DFT results

When HoAuGe (space group P63mc) is calculated with r²SCAN, the ε″ (interband, 3 eV) is 13 and the ε″ (interband, 5 eV) is 9.9.
When rhombohedral Y<sub>8</sub>P<sub>3</sub>Te<sub>4</sub>S (space group No. 166) is calculated with r2SCAN+rVV10, the ε″ (interband, 3 eV) is 5.2 and the ε″ (interband, 5 eV) is 9.5.
We ran r²SCAN on tetragonal V<sub>2</sub>Ni<sub>9</sub>Ga (space group No. 123) and found that its ε″ (interband, 3 eV) is 17 and its ε″ (interband, 5 eV) is 6.5.
When YHfCo2 (space group P4/mmm) is calculated with r²SCAN, the ε″ (interband, 0.5 eV) is 32, the ε″ (interband, 0.75 eV) is 10, the ε″ (interband, 1 eV) is 6.5, the ε″ (interband, 1.25 eV) is 7.3, the ε″ (interband, 1.5 eV) is 12 and the ε″ (interband, 2 eV) is 17.
We ran r²SCAN on hexagonal Mg<sub>14</sub>ZnSi (space group No. 187) and found that its ε″ (interband, 3 eV) is 4.1 and its ε″ (interband, 5 eV) is 0.76.
We ran r2SCAN+rVV10 on tetragonal Bi<sub>2</sub>Cu<sub>2</sub>ScO<sub>4</sub>Te<sub>2</sub> (space group No. 139) and found that its ε″ (interband, 3 eV) is 8.4 and its ε″ (interband, 5 eV) is 7.8.
We ran r²SCAN on rhombohedral Sr<sub>2</sub>Cu<sub>2</sub>Zn<sub>15</sub> (space group No. 166) and found that its ε″ (interband, 3 eV) is 12 and its ε″ (interband, 5 eV) is 4.2.
When monoclinic LaPt<sub>3</sub>Au<sub>9</sub> (space group No. 12) is calculated with r²SCAN, the ε″ (interband, 3 eV) is 13 and the ε″ (interband, 5 eV) is 6.2.
We ran r²SCAN on trigonal Mg<sub>2</sub>Rh<sub>3</sub>Sn (space group No. 164) and found that its ε″ (interband, 0.5 eV) is 51, its ε″ (interband, 0.75 eV) is 25, its ε″ (interband, 1 eV) is 25, its ε″ (interband, 1.25 eV) is 26, its ε″ (interband, 1.5 eV) is 24 and its ε″ (interband, 2 eV) is 18.
We ran r2SCAN+rVV10 on rhombohedral Sn<sub>4</sub>BiSb<sub>2</sub> (space group No. 166) and found that its ε″ (interband, 0.5 eV) is 82, its ε″ (interband, 0.75 eV) is 198, its ε″ (interband, 1 eV) is 126, its ε″ (interband, 1.25 eV) is 70, its ε″ (interband, 1.5 eV) is 48 and its ε″ (interband, 2 eV) is 19.
We ran r²SCAN on orthorhombic Ni<sub>2</sub>IrSi (space group No. 69) and found that its ε″ (interband, 0.5 eV) is 61, its ε″ (interband, 0.75 eV) is 49, its ε″ (interband, 1 eV) is 47, its ε″ (interband, 1.25 eV) is 39, its ε″ (interband, 1.5 eV) is 33 and its ε″ (interband, 2 eV) is 26.
When monoclinic Ge<sub>3</sub>Se<sub>2</sub>S (space group No. 12) is calculated with r²SCAN, the ε″ (interband, 0.5 eV) is 7.0, the ε″ (interband, 0.75 eV) is 14, the ε″ (interband, 1 eV) is 21, the ε″ (interband, 1.25 eV) is 34, the ε″ (interband, 1.5 eV) is 48 and the ε″ (interband, 2 eV) is 54.
We ran r²SCAN on tetragonal Ni<sub>4</sub>Rh (space group No. 139) and found that its ε″ (interband, 3 eV) is 11 and its ε″ (interband, 5 eV) is 4.7.
We ran r²SCAN on hexagonal BaAg<sub>2</sub>Ga (space group No. 194) and found that its ε″ (interband, 3 eV) is 4.3 and its ε″ (interband, 5 eV) is 4.1.
When tetragonal ZrCoIn<sub>5</sub> (space group No. 123) is calculated with r²SCAN, the ε″ (interband, 3 eV) is 18 and the ε″ (interband, 5 eV) is 11.
When orthorhombic HoRuGe (space group No. 62) is calculated with r²SCAN, the ε″ (interband, 0.5 eV) is 44, the ε″ (interband, 0.75 eV) is 28, the ε″ (interband, 1 eV) is 23, the ε″ (interband, 1.25 eV) is 26, the ε″ (interband, 1.5 eV) is 22 and the ε″ (interband, 2 eV) is 16.